Calculated properties

SnO2(110)–Tl(0001) interface by r2SCAN+rVV10 (remark: this method failed a lab check: a work of adhesion's change between two substrates) -> interface separation energy 1.03 J/m², Wad (capped at 2γ_metal) 0.94 J/m², contact angle θ 0 deg
AtBiS (space group P21/m), under uniaxial strain of +4.5% in the [100] direction by r2SCAN+D3(BJ) -> maximum first-shell At–neighbour separation r_max 3.414 Å, mean transverse strain ε_trans -0.996 %
Ba2La2O2SSe2 (space group C2/m) by r2SCAN+D3(BJ)-ATM -> relative permittivity εr (electronic contribution, averaged over directions) 4.873, directionally averaged long-wavelength refractive index 2.208
Ge4Pt3RhSr2 (space group P-4m2) by DFT-r2SCAN -> net magnetization 0.0 μB/atom
AlIn3Ta6Zn2 (space group I4mm) by PET-OMAD-S (machine-learned potential) -> K0 160 GPa
FeGeSe (space group P21/c) by DFT-r2SCAN -> 11 component of the elastic stiffness tensor in Voigt notation 225 GPa, 12 component of the elastic stiffness tensor in Voigt notation 35.9 GPa, 13 component of the elastic stiffness tensor in Voigt notation 84.2 GPa, 22 component of the elastic stiffness tensor in Voigt notation 299 GPa, 23 component of the elastic stiffness tensor in Voigt notation 65.1 GPa, 33 component of the elastic stiffness tensor in Voigt notation 271 GPa
Ba2NH (space group R-3m), H vacancy, in the growth that favours it most by r2SCAN with HSE06 band edges -> ΔHf (EF = E_VBM + Eg/2) -0.20 eV
NpTe2Br2 (space group C2/m) by r2SCAN+rVV10 -> net magnetization 0.0 μB/atom
Si2Ti3 (space group P4/mbm) by DFT-r2SCAN -> L* 75, CIELAB red-green coordinate a* 3, CIELAB b* 1, chroma in the CIE L*a*b* colour space 3
BaMn2F6 (space group P-31m) by r2SCAN+U -> n(Ba 5p) per atom summed over filled states 6.0, Ba 5p-band center vs. VBM (occupied states) -11.43 eV, n(Mn 3d) per atom summed over filled states 5.1, Mn 3d-band center vs. VBM (occupied states) -1.89 eV, n(F 2p) per atom summed over filled states 5.8, F 2p-band center vs. VBM (occupied states) -4.40 eV
CaIn4LaY2 (space group R-3m) by DFT-r2SCAN -> worst-axis ρ0λ 26.2 ×10⁻¹⁶ Ω m²
Ir3Sc2Ti (space group P4/mmm) by DFT-r2SCAN -> unscreened Drude ħω_p 4.51 eV, minimum unscreened plasma energy over polarizations 3.01 eV, ħω of the lowest plasmon 13.27 eV, −Re(ε)/Im(ε) at a wavelength of 633 nm 0.08, total solar absorptance of an opaque surface 43 %, visible light transmittance of a 10 nm film 25 %